monoclinic HfTi5C5 (#12) | GGA-PBEsol | shear modulus G: 162 GPa | modulus of elasticity in tension: 393 GPa
Hf2TaGe2 (P4/mbm) | r²SCAN | shear modulus G: 104 GPa | modulus of elasticity in tension: 258 GPa
tetragonal CdSnBi2 (#122) | r²SCAN+rVV10 | shear modulus G: 14.1 GPa | modulus of elasticity in tension: 37.3 GPa | Poisson ratio: 0.33 | mass density: 7.18 g cm⁻³ | modulus of hydrostatic compression: 36.1 GPa | universal elastic anisotropy index: 0.93
tetragonal Hf2Nb2Rh (#139) | GGA-PBEsol | shear modulus G: 61 GPa | modulus of elasticity in tension: 162 GPa
cubic NiInCr4Se8 (#216) | r²SCAN | shear modulus G: 32 GPa | modulus of elasticity in tension: 84 GPa
monoclinic Mn2O(PO4) (#15) | r²SCAN+U | shear modulus G: 58 GPa | modulus of elasticity in tension: 151 GPa
orthorhombic Ag3TaTe2Se2 (#35) | r²SCAN+rVV10 | shear modulus G: 10.5 GPa | modulus of elasticity in tension: 27.4 GPa | Poisson ratio: 0.31 | mass density: 6.25 g cm⁻³ | modulus of hydrostatic compression: 23.8 GPa | universal elastic anisotropy index: 0.97
cubic FeCoNiAl (#216) | r²SCAN | shear modulus G: 94.0 GPa | modulus of elasticity in tension: 241 GPa | Poisson ratio: 0.28 | mass density: 7.12 g cm⁻³ | modulus of hydrostatic compression: 182 GPa | universal elastic anisotropy index: 1.9
monoclinic Zn3Sb2O8 (#14) | r²SCAN+rVV10 | shear modulus G: 32 GPa | modulus of elasticity in tension: 86 GPa
Rb4Cu3MgF12 (Im-3) | r²SCAN | shear modulus G: 30 GPa | modulus of elasticity in tension: 77 GPa
népouite (1:1 nickel phyllosilicate) (#157) | r²SCAN+U | shear modulus G: 33 GPa | modulus of elasticity in tension: 86 GPa
orthorhombic WRh2Ir (#40) | r²SCAN | shear modulus G: 168 GPa | modulus of elasticity in tension: 432 GPa | Poisson ratio: 0.29 | mass density: 17 g cm⁻³ | modulus of hydrostatic compression: 336 GPa | universal elastic anisotropy index: 0.07